Ba4ZnNb3O12 (space group Im-3m) by DFT (r2SCAN) -> elastic constant (C11) 242 GPa, elastic constant (C12) 123 GPa, elastic constant (C44) 90.1 GPa
Dy2ReC2 (space group Pnma) by DFT (r2SCAN) -> elastic constant (C44) 55.1 GPa, elastic constant (C55) 94.2 GPa, elastic constant (C66) 70.7 GPa
Ta2NiAs (space group P2_1/m) by DFT (r2SCAN) -> elastic constant (C44) 148 GPa, elastic constant (C55) 91.9 GPa, elastic constant (C66) 110 GPa, elastic constant (C15) -12.7 GPa, elastic constant (C25) -1.5 GPa, elastic constant (C35) 30.0 GPa
C15H9ClO (space group P2_1) by r2SCAN+rVV10 -> elastic constant (C44) 10.8 GPa, elastic constant (C55) 4.8 GPa, elastic constant (C66) 4.2 GPa, elastic constant (C15) -0.3 GPa, elastic constant (C25) 1.4 GPa, elastic constant (C35) 4.0 GPa
EuIrSn2 (space group Cmcm) by DFT (r2SCAN) -> elastic constant (C11) 160 GPa, elastic constant (C12) 46.2 GPa, elastic constant (C13) 91.2 GPa, elastic constant (C22) 103 GPa, elastic constant (C23) 38.6 GPa, elastic constant (C33) 126 GPa
FePt2 (space group Cmcm) by DFT (r2SCAN) -> elastic constant (C44) 105 GPa, elastic constant (C55) 120 GPa, elastic constant (C66) 105 GPa
orthorhombic SrIrO3 by DFT (r2SCAN) -> elastic constant (C44) 57.1 GPa, elastic constant (C55) 90.9 GPa, elastic constant (C66) 67.3 GPa
ordered MgSn0.5Ge0.5P2 (space group I-4) by DFT (r2SCAN) -> elastic constant (C16) 0.5 GPa
YRhPdSn (space group F-43m) by DFT (r2SCAN) -> elastic constant (C11) 163 GPa, elastic constant (C12) 116 GPa, elastic constant (C44) 39.8 GPa
ScHf2In3 (space group P4/mmm) by DFT (r2SCAN) -> elastic constant (C11) 166 GPa, elastic constant (C12) 52.7 GPa, elastic constant (C13) 65.1 GPa, elastic constant (C33) 148 GPa, elastic constant (C44) 75.0 GPa, elastic constant (C66) 40.8 GPa
Ag5Au4Ge (space group P4/mmm) by DFT (r2SCAN) -> elastic constant (C11) 157 GPa, elastic constant (C12) 89.3 GPa, elastic constant (C13) 104 GPa, elastic constant (C33) 136 GPa, elastic constant (C44) 5.9 GPa, elastic constant (C66) 15.9 GPa
RuSbP (space group Pmn2_1) by DFT (r2SCAN) -> elastic constant (C11) 258 GPa, elastic constant (C12) 104 GPa, elastic constant (C13) 37.5 GPa, elastic constant (C22) 293 GPa, elastic constant (C23) 101 GPa, elastic constant (C33) 371 GPa
C10H18CoN2O8 (space group P2_1/c) by r2SCAN+rVV10 -> elastic constant (C11) 35.0 GPa, elastic constant (C12) 11.8 GPa, elastic constant (C13) 17.9 GPa, elastic constant (C22) 31.5 GPa, elastic constant (C23) 14.0 GPa, elastic constant (C33) 44.3 GPa
KHoP4O12 (space group C2/c) by DFT (r2SCAN) -> elastic constant (C44) 35.2 GPa, elastic constant (C55) 33.3 GPa, elastic constant (C66) 28.5 GPa, elastic constant (C15) -2.2 GPa, elastic constant (C25) 4.7 GPa, elastic constant (C35) -2.1 GPa
BaAgNbS4 (space group P2_1/m) by r2SCAN+rVV10 -> elastic constant (C11) 74.8 GPa, elastic constant (C12) 19.2 GPa, elastic constant (C13) 33.5 GPa, elastic constant (C22) 33.1 GPa, elastic constant (C23) 14.5 GPa, elastic constant (C33) 74.4 GPa
C20H10F2N2O2 (space group P-1) by r2SCAN+rVV10 -> elastic constant (C45) -5.3 GPa, elastic constant (C46) 0.6 GPa, elastic constant (C56) -0.2 GPa
K4RuO4 (space group I4/m) by DFT (r2SCAN) -> elastic constant (C11) 58.3 GPa, elastic constant (C12) 15.3 GPa, elastic constant (C13) 22.8 GPa, elastic constant (C33) 79.8 GPa, elastic constant (C44) 9.2 GPa, elastic constant (C66) 27.7 GPa
RhIr3 (space group I4/mmm) by DFT (r2SCAN) -> elastic constant (C11) 586 GPa, elastic constant (C12) 239 GPa, elastic constant (C13) 243 GPa, elastic constant (C33) 584 GPa, elastic constant (C44) 262 GPa, elastic constant (C66) 261 GPa
Y2Rh2In (space group C2/c) by DFT (r2SCAN) -> elastic constant (C44) 27.1 GPa, elastic constant (C55) 27.9 GPa, elastic constant (C66) 37.5 GPa, elastic constant (C15) -12.0 GPa, elastic constant (C25) 4.5 GPa, elastic constant (C35) 6.2 GPa
As2S5 (space group Fdd2) by r2SCAN+rVV10 and r2SCAN -> elastic constant (C11) 15.6 GPa, elastic constant (C12) 3.0 GPa, elastic constant (C13) 5.9 GPa, elastic constant (C22) 56.7 GPa, elastic constant (C23) 3.5 GPa, elastic constant (C33) 13.9 GPa
AgNiTe (space group F-43m) by DFT (r2SCAN) -> elastic constant (C11) 128 GPa, elastic constant (C12) 78.8 GPa, elastic constant (C44) 17.1 GPa
MgPd4Zn2Ge (space group P4/mmm) by DFT (r2SCAN) -> elastic constant (C11) 216 GPa, elastic constant (C12) 76.9 GPa, elastic constant (C13) 133 GPa, elastic constant (C33) 148 GPa, elastic constant (C44) 65.7 GPa, elastic constant (C66) 6.6 GPa
SrHgGeSe4 (space group Ama2) by r2SCAN+rVV10 and r2SCAN -> elastic constant (C11) 57.0 GPa, elastic constant (C12) 18.1 GPa, elastic constant (C13) 25.4 GPa, elastic constant (C22) 57.1 GPa, elastic constant (C23) 24.6 GPa, elastic constant (C33) 83.7 GPa
SrAl2S4 (space group Fddd) by DFT (r2SCAN) -> elastic constant (C44) 18.2 GPa, elastic constant (C55) 22.6 GPa, elastic constant (C66) 32.0 GPa